Simulation summary

With DFT (r2SCAN), we obtain for PtMgGe in Pnma a real part of the dielectric constant at a wavelength of 633 nm of -6.1 and an imaginary part of the dielectric constant at a wavelength of 633 nm of 13.

With DFT (r2SCAN), we obtain for Sn4Ga3AuSr2 in P-4m2 a real part of the dielectric constant at a wavelength of 633 nm of 1.6 and an imaginary part of the dielectric constant at a wavelength of 633 nm of 27.

With DFT (r2SCAN), we obtain for Zn6Y2Ge3 in P-62m a real part of the dielectric constant at a wavelength of 633 nm of 18 and an imaginary part of the dielectric constant at a wavelength of 633 nm of 39.

Calculations on Au6In in R-3 with DFT (r2SCAN) yield a real part of the dielectric constant at a wavelength of 633 nm of -13 and an imaginary part of the dielectric constant at a wavelength of 633 nm of 5.7.

With DFT (r2SCAN), we obtain for Sn3Ni4MgLa2 in P-4m2 a real part of the dielectric constant at a wavelength of 633 nm of -2.2 and an imaginary part of the dielectric constant at a wavelength of 633 nm of 13.

Calculations on Al3PdCa2 in P63/mmc with DFT (r2SCAN) yield a real part of the dielectric constant at a wavelength of 633 nm of -5.3 and an imaginary part of the dielectric constant at a wavelength of 633 nm of 17.

Calculations on Zn8Au3Ba3 in C2/m with DFT (r2SCAN) yield a real part of the dielectric constant at a wavelength of 633 nm of -9.6 and an imaginary part of the dielectric constant at a wavelength of 633 nm of 15.

Calculations on CuBaF6 in R-3m with DFT (r2SCAN) yield a real part of the dielectric constant at a wavelength of 633 nm of 3.8 and an imaginary part of the dielectric constant at a wavelength of 633 nm of 1.6.

With DFT (r2SCAN), we obtain for InAuLa in Pnma a real part of the dielectric constant at a wavelength of 633 nm of -1.5 and an imaginary part of the dielectric constant at a wavelength of 633 nm of 22.

With DFT (r2SCAN), we obtain for Pd4Ag3Zn2 in C2/m a real part of the dielectric constant at a wavelength of 633 nm of -6.5 and an imaginary part of the dielectric constant at a wavelength of 633 nm of 14.

With DFT (r2SCAN), we obtain for GaInPd in Pnma a real part of the dielectric constant at a wavelength of 633 nm of -11 and an imaginary part of the dielectric constant at a wavelength of 633 nm of 17.